DFT results

Within r2SCAN+rVV10 with HSE06 band edges, interstitial Se in Ba2SiSe4 [P21/m] is found to have a charge-state transition level (+1/+2) referenced to the VBM of 0.26 eV, a charge-state transition level (+1/+2) under the CBM of 3.00 eV, a charge-state transition level (0/+1) referenced to the VBM of 0.50 eV, a charge-state transition level (0/+1) under the CBM of 2.75 eV, a charge-state transition level (-2/0) referenced to the VBM of 2.36 eV and a charge-state transition level (-2/0) under the CBM of 0.89 eV.
Within DFT (r2SCAN), As on Si's site next to a vacancy of Si in zinc-blende SiGe [F-43m] (an ordered alloy) (remark: As_Si–v_Si(-2) can rearrange into a lower defect; As_Si–v_Si(-3) can rearrange into a lower defect) is found to have a charge-state transition level (-3/-2) referenced to the VBM of 0.84 eV.
Within r2SCAN + SOC, CuScOSe [P4/nmm] is found to have an undoped conductivity σ divided by scattering time τ at 900 K of 0.0033 ×10¹⁸ per Ω m s.
Ba(ClO3)2 (barium chlorate) [Fdd2] was studied in hybrid DFT (HSE06), where its calculated band gap equals 7.13 eV.
Within DFT (r2SCAN), Pt3In2Sn [Cmcm] is found to have a hyperbolic window width of 0.00 eV and an average interband contribution to Im(ε) in the 800–2500 nm range of 16.
PbPd(BO3)2 [R-3] was studied in DFT (r2SCAN), where its energy above the convex hull equals 40 meV per atom, its cohesion energy equals 5.33 eV atom⁻¹, its density equals 6.19 g cm⁻³ and its ΔH_f (incl. SOC) equals -1.662 eV atom⁻¹.
Within DFT (r2SCAN), La2Cd3Sn3 [Pmmm] is found to have a g(E_F) of 0.48 per eV per atom.
Within r2SCAN+rVV10, hexagonal AlN (10-10) with an oP10-CrB4 (100) overlayer (remark: this method failed a lab check: work of separation) is found to have an interfacial work of separation of 3.15 J m⁻².